Computed values

compound, symmetry, method, result
BaRh(BO3)2, R-3, r2SCAN, Ba 5p electron count per atom (filled states) 5.9; occupied Ba 5p band center relative to the valence band maximum -11.17 eV; Rh 4d electron count per atom (filled states) 6.9; occupied Rh 4d band center relative to the valence band maximum -3.12 eV; B 2p electron count per atom (filled states) 1.0; occupied B 2p band center relative to the valence band maximum -5.33 eV
Ba2Cr2Ti4O13, C2/m, r²SCAN+U, Ba 5p electron count per atom (filled states) 5.9; occupied Ba 5p band center relative to the valence band maximum -11.11 eV; Cr 3d electron count per atom (filled states) 4.1; occupied Cr 3d band center relative to the valence band maximum -2.20 eV; Ti 3d electron count per atom (filled states) 2.0; occupied Ti 3d band center relative to the valence band maximum -3.74 eV
PaVI6, P-31m, r²SCAN+U+rVV10, Pa 6d electron count per atom (filled states) 2.5; Pa 5f electron count per atom (filled states) 1.9; occupied Pa 5f band center relative to the valence band maximum -1.00 eV; V 3d electron count per atom (filled states) 3.7; occupied V 3d band center relative to the valence band maximum -1.87 eV; I 5p electron count per atom (filled states) 5.2
ScZnGe, P63/mmc, r2SCAN, Ge 4p electron count per atom (filled states) 3.7; E_F-referenced center of mass of the occupied Ge 4p partial DOS -3.12 eV
Ce2(CN2)NCl, Cmmm, r2SCAN, N 2p electron count per atom (filled states) 3.8; occupied N 2p band center relative to the valence band maximum -4.91 eV; Cl 3p electron count per atom (filled states) 5.5; occupied Cl 3p band center relative to the valence band maximum -5.52 eV
SrRhPt2Ga4, R-3m, r2SCAN, Ga 4p electron count per atom (filled states) 2.2; E_F-referenced center of mass of the occupied Ga 4p partial DOS -3.68 eV
Na2PSeS2, C2/m, r2SCAN, P 3p electron count per atom (filled states) 2.9; Se 4p electron count per atom (filled states) 4.7; occupied Se 4p band center relative to the valence band maximum -1.48 eV; S 3p electron count per atom (filled states) 4.8; occupied S 3p band center relative to the valence band maximum -2.03 eV
CsPo2O6, Fd-3m, r2SCAN, Cs 5p electron count per atom (filled states) 6.0; E_F-referenced center of mass of the occupied Cs 5p partial DOS -7.06 eV; Po 6p electron count per atom (filled states) 1.3; E_F-referenced center of mass of the occupied Po 6p partial DOS -5.67 eV; O 2p electron count per atom (filled states) 4.9; E_F-referenced center of mass of the occupied O 2p partial DOS -2.90 eV
V5MnFe6, Cmmm, r2SCAN, V 3d electron count per atom (filled states) 3.9; E_F-referenced center of mass of the occupied V 3d partial DOS -2.44 eV; Mn 3d electron count per atom (filled states) 5.8; E_F-referenced center of mass of the occupied Mn 3d partial DOS -2.27 eV; Fe 3d electron count per atom (filled states) 6.7; E_F-referenced center of mass of the occupied Fe 3d partial DOS -2.87 eV
HoGa3, R-3m, r2SCAN, Ho 5d electron count per atom (filled states) 2.5; E_F-referenced center of mass of the occupied Ho 5d partial DOS -2.75 eV; Ga 4s electron count per atom (filled states) 1.1; E_F-referenced center of mass of the occupied Ga 4s partial DOS -6.23 eV; Ga 4p electron count per atom (filled states) 2.0; E_F-referenced center of mass of the occupied Ga 4p partial DOS -3.46 eV
Ba2Ag3Zn4Al, P-4m2, r2SCAN, Al 3p electron count per atom (filled states) 3.2; E_F-referenced center of mass of the occupied Al 3p partial DOS -2.20 eV
TlPb8O4Br9, P4/n, r²SCAN+rVV10, Tl 6s electron count per atom (filled states) 2.0; occupied Tl 6s band center relative to the valence band maximum -3.47 eV; Tl 6p electron count per atom (filled states) 0.6; occupied Tl 6p band center relative to the valence band maximum -2.04 eV; Pb 6s electron count per atom (filled states) 1.9; occupied Pb 6s band center relative to the valence band maximum -5.83 eV
Cr2CoNi9, P4/mmm, r2SCAN, Cr 3d electron count per atom (filled states) 5.2; E_F-referenced center of mass of the occupied Cr 3d partial DOS -2.00 eV; Co 3d electron count per atom (filled states) 7.6; E_F-referenced center of mass of the occupied Co 3d partial DOS -3.40 eV; Ni 3d electron count per atom (filled states) 8.8; E_F-referenced center of mass of the occupied Ni 3d partial DOS -2.31 eV
SrPd2Sn, Pnma, r2SCAN, Pd 4d electron count per atom (filled states) 9.5; E_F-referenced center of mass of the occupied Pd 4d partial DOS -2.77 eV; Sn 5s electron count per atom (filled states) 1.5; E_F-referenced center of mass of the occupied Sn 5s partial DOS -7.65 eV; Sn 5p electron count per atom (filled states) 3.1; E_F-referenced center of mass of the occupied Sn 5p partial DOS -2.62 eV
Cu7Ag, Cmmm, r2SCAN, Cu 3d electron count per atom (filled states) 9.8; E_F-referenced center of mass of the occupied Cu 3d partial DOS -2.91 eV; Ag 4d electron count per atom (filled states) 9.8; E_F-referenced center of mass of the occupied Ag 4d partial DOS -5.42 eV
Ti4AlPN2, P-6m2, r2SCAN, N 2p electron count per atom (filled states) 4.1; E_F-referenced center of mass of the occupied N 2p partial DOS -5.51 eV